First-principles data

Q: What does DFT-r2SCAN give for Gd$_2$Sc$_2$Si$_2$C (I4/mmm, tetragonal)?
A: The net magnetic moment μ is 0.00 μB/atom.

Q: What does DFT-PBEsol give for Pd3Zn (Pmmm) (on the lattice of Rh3Zn) (remark: doubtful: the average over energy may be far from the value at the Fermi level itself, and can even change the other way)?
A: The density of states within about 0.2 eV of the Fermi energy is 0.864 states/eV per atom.

Q: What does DFT-r2SCAN give for HfAgNiAl (P6$_3$mc, hexagonal)?
A: The heat of formation is -0.33 eV/atom.

Task: estimate the r2SCAN with HSE06 band edges result for the GdB$_6$/GaN(000$\bar{1}$) metal-semiconductor junction (remark: this method failed its lab check; 4f levels left out).
Answer: electron barrier height 0.39 eV and hole barrier height 2.76 eV